Calculated properties

Crystal, Symmetry, Theory, Magnetic moment per atom [Bohr magnetons per atom]
SrCuTeO4, Cc, r²SCAN+rVV10, 0.00